{"compound": "LaRh3Sb2", "space_group": "C2/m, no. 12", "method": "r2SCAN", "theoretical band gap with spin-orbit coupling [eV]": 0.00}
{"compound": "ZrxSn1−xO2 (x = 0.875)", "space_group": "P21/c, no. 14", "system": "randomly mixed alloy", "method": "HSE06", "theoretical band gap with spin-orbit coupling [eV]": 5.08}
{"compound": "ordered RuTe1.5Se0.5", "space_group": "Pm, no. 6", "method": "r²SCAN+rVV10", "theoretical band gap with spin-orbit coupling [eV]": 0.00}
{"compound": "CdSe1−xTex (x = 0.25)", "space_group": "P63mc, no. 186", "system": "randomly mixed alloy", "method": "HSE06", "theoretical band gap with spin-orbit coupling [eV]": 1.28, "theoretical gap bowing [eV]": 0.73, "bowing with spin-orbit coupling [eV]": 0.84}
{"compound": "SrPt2In4", "space_group": "Pnma, no. 62", "method": "r2SCAN", "theoretical band gap with spin-orbit coupling [eV]": 0.00}
{"compound": "Hf2ZrNi2Rh2As4", "space_group": "Pm, no. 6", "method": "r2SCAN", "theoretical band gap with spin-orbit coupling [eV]": 0.00}
{"compound": "Tl4HoTm3S8", "space_group": "R-3m", "method": "HSE06", "remark": "4f levels left out", "theoretical band gap with spin-orbit coupling [eV]": 1.73}
{"compound": "Zr5SnSb3", "space_group": "P63/mcm, no. 193", "method": "r2SCAN", "theoretical band gap with spin-orbit coupling [eV]": 0.00}
{"compound": "Th3Bi2N2", "space_group": "C2/m, no. 12", "method": "HSE06", "theoretical band gap with spin-orbit coupling [eV]": 0.00}
{"compound": "CuAu8In2", "space_group": "Immm, no. 71", "method": "r2SCAN", "theoretical band gap with spin-orbit coupling [eV]": 0.00}
{"compound": "Sr2Ir3Sn", "space_group": "R-3m, no. 166", "method": "r2SCAN", "theoretical band gap with spin-orbit coupling [eV]": 0.00}
{"compound": "FePt8Zn2", "space_group": "C2/m, no. 12", "method": "r2SCAN", "theoretical band gap with spin-orbit coupling [eV]": 0.00}